VRh₃Ge₂ (space group Imma); r2SCAN; hull distance 69 meV/atom; cohesive energy 5.27 eV/atom; D(E_F) 0.34 per eV per atom; γ_bare 4.80 mJ/(mol K²); density 10.05 g/cc
Zr3Rh2Zn (space group P4/mmm); r2SCAN; hull distance 48 meV/atom; cohesive energy 5.54 eV/atom; D(E_F) 0.71 per eV per atom; γ_bare 10.08 mJ/(mol K²); density 8.44 g/cc
Ba₄Bi₃CuO₁₂ (space group I4/mmm); r2SCAN+U; hull distance 9 meV/atom; D(E_F) 0.06 per eV per atom; γ_bare 2.8 mJ/(mol K²); density 7.76 g/cc; ΔE_f with SOC -1.897 eV/atom
Nb₃Co₄Ga₂ (space group P3̄m1); r2SCAN; hull distance 96 meV/atom; cohesive energy 5.10 eV/atom; D(E_F) 0.41 per eV per atom; γ_bare 8.73 mJ/(mol K²); density 8.82 g/cc
CsCd₄As₃ (space group R3̄m); r2SCAN+rVV10; hull distance 16 meV/atom; cohesive energy 2.25 eV/atom; D(E_F) 0.013 per eV per atom; γ_bare 0.24 mJ/(mol K²); density 6.05 g/cc
Y₃Cu₃Ga₈ (space group C2/m); r2SCAN; hull distance 58 meV/atom; cohesive energy 3.85 eV/atom; D(E_F) 0.35 per eV per atom; γ_bare 11.5 mJ/(mol K²); density 6.87 g/cc
SrPd₃Se₄ (space group Pm3̄n); r2SCAN; hull distance 68 meV/atom; cohesive energy 3.84 eV/atom; D(E_F) 0.06 per eV per atom; γ_bare 1.04 mJ/(mol K²); density 6.79 g/cc
Cu₉S₅ (space group R3̄m); r2SCAN; hull distance 70 meV/atom; cohesive energy 3.73 eV/atom; D(E_F) 0.33 per eV per atom; γ_bare 10.9 mJ/(mol K²); density 5.90 g/cc; vs lab value: Cu9S5 (digenite): density = 5.6 g/cm³
Zr₂Se₃ (space group P3̄1c); r2SCAN; hull distance 23 meV/atom; cohesive energy 5.36 eV/atom; D(E_F) 0.42 per eV per atom; γ_bare 4.95 mJ/(mol K²); density 5.87 g/cc
La₂CoPt₃Si₄ (space group P4̄m2); r2SCAN; hull distance 0.0 meV/atom; cohesive energy 5.90 eV/atom; D(E_F) 0.42 per eV per atom; γ_bare 10.0 mJ/(mol K²); density 9.61 g/cc; ΔE_f with SOC -1.069 eV/atom
Rb8Au5Br (space group I-4); r2SCAN; hull distance 36 meV/atom; cohesive energy 2.23 eV/atom; D(E_F) 0.67 per eV per atom; γ_bare 22.1 mJ/(mol K²); density 5.23 g/cc; ΔE_f with SOC -0.452 eV/atom
YScHf₂P₄ (space group P2/m); r2SCAN; hull distance 25 meV/atom; cohesive energy 5.90 eV/atom; D(E_F) 0.36 per eV per atom; γ_bare 6.80 mJ/(mol K²); density 6.65 g/cc; ΔE_f with SOC -1.592 eV/atom
LaRuSb₂ (space group P4/nmm); r2SCAN+rVV10; hull distance 63 meV/atom; cohesive energy 4.94 eV/atom; D(E_F) 0.43 per eV per atom; γ_bare 4.00 mJ/(mol K²); density 8.02 g/cc; ΔE_f with SOC -0.808 eV/atom
Pt₁₂AgSn₃ (space group P4/mmm); r2SCAN; hull distance 21 meV/atom; cohesive energy 5.33 eV/atom; D(E_F) 0.66 per eV per atom; γ_bare 25.0 mJ/(mol K²); density 18.04 g/cc; ΔE_f with SOC -0.252 eV/atom
La₃HfPd₁₂ (space group P4/mmm); r2SCAN; hull distance 6 meV/atom; cohesive energy 5.04 eV/atom; D(E_F) 0.21 per eV per atom; γ_bare 8.0 mJ/(mol K²); density 10.9 g/cc; ΔE_f with SOC -0.826 eV/atom
SrMgAg₂Ga (space group Imm2); r2SCAN; hull distance 82 meV/atom; cohesive energy 2.69 eV/atom; D(E_F) 0.53 per eV per atom; γ_bare 6.20 mJ/(mol K²); density 5.70 g/cc
LaMgIr (space group P6̄2m); r2SCAN; hull distance 11 meV/atom; cohesive energy 4.90 eV/atom; D(E_F) 0.53 per eV per atom; γ_bare 3.78 mJ/(mol K²); density 8.76 g/cc; ΔE_f with SOC -0.620 eV/atom
Ca₂AgSb₂ (space group C2/m); r2SCAN+rVV10; hull distance 100 meV/atom; cohesive energy 3.46 eV/atom; D(E_F) 0.08 per eV per atom; γ_bare 1.00 mJ/(mol K²); density 5.31 g/cc; ΔE_f with SOC -0.819 eV/atom
Hf₂Zr₆Fe (space group P6̄2m); r2SCAN; hull distance 100 meV/atom; cohesive energy 5.68 eV/atom; D(E_F) 1.20 per eV per atom; γ_bare 25.47 mJ/(mol K²); density 8.11 g/cc; ΔE_f with SOC 0.039 eV/atom
Pd₁₄AgSe (space group Amm2); r2SCAN; hull distance 64 meV/atom; cohesive energy 3.93 eV/atom; D(E_F) 1.17 per eV per atom; γ_bare 44.0 mJ/(mol K²); density 11.35 g/cc
LaNiRuGe₂ (space group I4̄m2); r2SCAN; hull distance 43 meV/atom; cohesive energy 5.20 eV/atom; D(E_F) 0.47 per eV per atom; γ_bare 5.60 mJ/(mol K²); density 8.15 g/cc
Cs₄Au₃Tl (space group Pmm2); r2SCAN; hull distance 47 meV/atom; cohesive energy 2.16 eV/atom; D(E_F) 0.38 per eV per atom; γ_bare 7.20 mJ/(mol K²); density 6.35 g/cc; ΔE_f with SOC -0.267 eV/atom
NaYbP₂S₆ (space group P1̄); r2SCAN+rVV10; hull distance 50 meV/atom; cohesive energy 3.83 eV/atom; D(E_F) 0.52 per eV per atom; γ_bare 12.3 mJ/(mol K²); density 3.24 g/cc; ΔE_f with SOC -0.940 eV/atom
Cu2Ga2Al (space group Pmmn); r2SCAN; hull distance 35 meV/atom; cohesive energy 3.53 eV/atom; D(E_F) 0.20 per eV per atom; γ_bare 2.40 mJ/(mol K²); density 6.66 g/cc
BaPd12B6 (space group R-3m); r2SCAN; hull distance 64 meV/atom; cohesive energy 4.94 eV/atom; D(E_F) 0.34 per eV per atom; γ_bare 15.2 mJ/(mol K²); density 9.33 g/cc
YHfP₂ (space group R3̄m); r2SCAN; hull distance 14 meV/atom; cohesive energy 5.95 eV/atom; D(E_F) 0.35 per eV per atom; γ_bare 3.28 mJ/(mol K²); density 6.82 g/cc; ΔE_f with SOC -1.638 eV/atom
EuZn₂Si₂ (space group I4/mmm); r2SCAN; hull distance 0.0 meV/atom; cohesive energy 3.31 eV/atom; D(E_F) 0.21 per eV per atom; γ_bare 2.40 mJ/(mol K²); density 6.19 g/cc
CaCo₂N₂ (space group I4/mcm); r2SCAN; hull distance 129 meV/atom; cohesive energy 4.52 eV/atom; D(E_F) 0.18 per eV per atom; γ_bare 2.15 mJ/(mol K²); density 4.51 g/cc
Co7Al12 (space group P-1); r2SCAN; hull distance 66 meV/atom; cohesive energy 4.40 eV/atom; D(E_F) 0.32 per eV per atom; γ_bare 14.2 mJ/(mol K²); density 5.00 g/cc
Zr2AuP (space group R-3m); r2SCAN; hull distance 83 meV/atom; cohesive energy 5.57 eV/atom; D(E_F) 0.40 per eV per atom; γ_bare 3.72 mJ/(mol K²); density 8.50 g/cc; ΔE_f with SOC -1.038 eV/atom
Pd₅Sn (space group C2/m); r2SCAN; hull distance 0.0 meV/atom; cohesive energy 4.31 eV/atom; D(E_F) 0.55 per eV per atom; γ_bare 7.74 mJ/(mol K²); density 11.54 g/cc; ΔE_f with SOC -0.349 eV/atom
Y₂Ru₃Al (space group P6₃/mmc); r2SCAN; hull distance 0.0 meV/atom; cohesive energy 5.58 eV/atom; D(E_F) 0.61 per eV per atom; γ_bare 8.58 mJ/(mol K²); density 7.80 g/cc